Crystal, Symmetry, Functional, Remark, Result
Fe2MnNi, Fm-3m, PBEsol, -, volume of the conventional unit cell 174.6 Å³; number of formula units Z 4; volume per atom 10.91 Å³
GaB4P5, R3m, GFN1-xTB (tight binding), -, volume of the conventional unit cell (hexagonal axes) 417.7 Å³; number of atoms in the cell 30; volume per atom 13.92 Å³
SrPt2Al4Sn, P4mm, PBE, -, volume of the conventional unit cell (Z = 1) 164.6 Å³
GeSnSSe, Cm, HSE06, doubtful: it relaxed to a cell whose proportions differ from the given one's by over 8%, volume of the conventional unit cell 403.4 Å³; number of formula units Z 4; volume per atom 25.21 Å³
Be3Al2C3, P6_3/mmc, r2SCAN+rVV10, -, volume of the conventional unit cell 141.3 Å³; number of atoms in the cell 16
Ir2CoAl3, P-3m1, r2SCAN, -, volume of the conventional unit cell (6 atoms) 76.86 Å³
C18H22N2O4, P-1, SevenNet-0+D3(BJ) (machine-learned potential), -, volume of the conventional unit cell (46 atoms) 375.0 Å³; volume per atom 8.153 Å³
Zr4Au4Al3Ga, P-43m, PBEsol, -, volume of the conventional unit cell 243.7 Å³; number of formula units Z 1
PbSrZr2O6, Amm2, PBEsol, -, volume of the conventional unit cell (Z = 2) 286.7 Å³
HgBr2, P3m1, vdW-DF3-opt1, -, volume of the conventional unit cell (Z = 3) 260.9 Å³
V6PtNi, Pm-3, HSE12, -, volume of the conventional unit cell (8 atoms) 102.9 Å³
BSe, P-3m1, r2SCAN+rVV10, -, volume of the conventional unit cell 65.90 Å³; number of formula units Z 2
NaLi4H5, I4/m, PBEsol, -, volume of the conventional unit cell 182.8 Å³; number of formula units Z 2
ScHfO2, P-3m1, r2SCAN, -, volume of the conventional unit cell 101.9 Å³; number of formula units Z 2
Mg2In2O5, P6_3/mmc, PBE, -, volume of the conventional unit cell (Z = 2) 239.8 Å³; volume per atom 13.32 Å³
La5Au2Zn, I4/mcm, r2SCAN, -, volume of the conventional unit cell (32 atoms) 943.0 Å³